According to r2SCAN+D3(BJ), Zr₂Ti₂Se₅Te₃ in P1 has an average DOS within approximately ±0.4 eV of the Fermi level of 0.338 states/eV per atom. At the AM05 level, ZrMnZn₃Cu in R3m shows an average DOS within approximately ±0.4 eV of the Fermi level of 0.616 states/eV per atom, a spin polarization near E_F of -82.34 % and a maximum site-projected spin moment of 2.677 Bohr magnetons. According to hybrid DFT (HSE06), Li substituting for Zn in NbPd5Zn in P4/mmm (1 in 4) has an average DOS within approximately ±0.4 eV of the Fermi level of 0.207 states/eV per atom. At the BLYP level, YZn2AlGa in F222 shows an average DOS within approximately ±0.4 eV of the Fermi level of 0.288 states/eV per atom. According to DFT (r2SCAN), CoNiV₄Se₈ in P-1 (at 5 GPa) has an average DOS within approximately ±0.4 eV of the Fermi level of 0.656 states/eV per atom. At the DFT (r2SCAN) level, neutral v_Ta in Ta₂VFe₃ in P6₃/mmc (36-atom cell) (remark: doubtful) shows an average DOS within approximately ±0.4 eV of the Fermi level of 0.853 states/eV per atom, a spin polarization near E_F of 20.29 %, a cell spin magnetic moment of 30.48 Bohr magnetons and a maximum site-projected spin moment of 2.342 Bohr magnetons. According to DFT-PBEsol, Sr_La (13-fold site) in Mg₃La₄Y in P4/mmm (1 in 16) has an average DOS within approximately ±0.4 eV of the Fermi level of 1.190 states/eV per atom. According to r2SCAN+rVV10, Hf₂Si in I4/mcm has an average DOS within approximately ±0.4 eV of the Fermi level of 0.390 states/eV per atom. At the DFT (LDA) level, Fe6Ga2B in P31m shows an average DOS within approximately ±0.4 eV of the Fermi level of 0.859 states/eV per atom, a spin polarization near E_F of -35.00 % and a maximum site-projected spin moment of 2.254 Bohr magnetons. At the rev-vdW-DF2 level, TaSn₃S₂Se₆ in P3m1 (at 4.5 GPa) shows an average DOS within approximately ±0.4 eV of the Fermi level of 0.230 states/eV per atom. According to HISS, O_N in Zr₃GeN in Cmcm (1 in 6) has an average DOS within approximately ±0.4 eV of the Fermi level of 0.319 states/eV per atom. According to TM, neutral V_Pt in TiCo₄Pt in F-43m (24-atom cell) (remark: doubtful) has an average DOS within approximately ±0.4 eV of the Fermi level of 1.089 states/eV per atom, a spin polarization near E_F of -59.53 %, a cell spin magnetic moment of 22.31 Bohr magnetons and a maximum site-projected spin moment of 1.587 Bohr magnetons. At the DFT-PBEsol level, Cd substituting for Pd in La2CoPdC in P4/mmm (1 in 6) shows an average DOS within approximately ±0.4 eV of the Fermi level of 0.570 states/eV per atom. At the DFT (r2SCAN) level, Hf2Ti6C5 in Cm shows an average DOS within approximately ±0.4 eV of the Fermi level of 0.459 states/eV per atom. At the DFT (r2SCAN) level, In_Zn in LaZnNiGe₂ in I-4m2 (1 in 5) shows an average DOS within approximately ±0.4 eV of the Fermi level of 0.270 states/eV per atom. According to DFT (r2SCAN), YTiZr₆Cu₄ in I4mm has an average DOS within approximately ±0.4 eV of the Fermi level of 0.702 states/eV per atom.